Formula & Symmetry & System & Method & Result \\
\hline
monoclinic Ta-Al-Ga compound Ta$_{16}$AlGa & No. 12 & at 7.5 GPa & r2SCAN meta-GGA & longest distance from Al to its first shell of neighbours 3.371 Å; change in volume -3.525 % \\
DyRhGe2 & Immm & - & r2SCAN meta-GGA & elastic constant (C11) 202 GPa; elastic constant (C12) 58.0 GPa; elastic constant (C13) 102 GPa; elastic constant (C22) 250 GPa; elastic constant (C23) 81.1 GPa; elastic constant (C33) 183 GPa \\
hexagonal yttrium platinum aluminum germanide (Y$_{3}$PtAl$_{3}$Ge$_{2}$) & No. 189 & - & r2SCAN meta-GGA & electrons per atom (filled shells, Y 4d) 2.2; band centre from the Fermi level (filled shells, Y 4d) -2.88 eV; electrons per atom (filled shells, Pt 5d) 8.9; band centre from the Fermi level (filled shells, Pt 5d) -4.58 eV; electrons per atom (filled shells, Al 3p) 2.2; band centre from the Fermi level (filled shells, Al 3p) -3.89 eV \\
Ti4Mn3Ru & Pmmm & on the lattice of V4Mn3Ru & GGA-PBEsol & theoretical band gap 0.0 eV \\
Cs2FeO4 & Pnma & - & r2SCAN+U & magnetisation 0.16 T \\
Sr3O2 & P4/mmm & - & r2SCAN meta-GGA & magnetic moment 0.0 μB per atom \\
PaIBr2 & Imm2 & - & HSE06 hybrid DFT & theoretical band gap 1.2 eV \\
orthorhombic SmNaGeO$_{4}$ & No. 62 & - & r2SCAN meta-GGA & distance to the next valence band 0.00 eV \\